DFT results

We ran HSE06 on SrCu<sub>3</sub>S<sub>3</sub> (#176) and found that its calculated band gap is 0.0 eV. We ran HSE06 on Rb2MoO4 (Fd-3m) and found that its calculated band gap is 6.1 eV. When β-In<sub>2</sub>Se<sub>3</sub> (#166) is calculated with HSE06+D3(BJ), the calculated band gap is 0.6 eV. In the lab, it shows a band gap of 1.42 eV (β, single crystal, extrapolated to 0 K, assuming intrinsic conduction, electrical conductivity). We ran HSE06 on Na3Pa2NpSe6 (C2/m) and found that its calculated band gap is 0.2 eV. We ran HSE06 on La<sub>3</sub>AsS<sub>3</sub> (#11) (uniaxial strain ε = +0.8% along [001]) and found that its calculated band gap is 0.8 eV. We ran HSE06 on Na3Cd2RuO6 (C2/m) and found that its calculated band gap is 2.5 eV. We ran r2SCAN+U on K<sub>2</sub>CuF<sub>4</sub> (#139) and found that its calculated band gap is 2.2 eV. When CuNb<sub>3</sub>Se<sub>6</sub> (#193) is calculated with HSE06, the calculated band gap is 0.0 eV.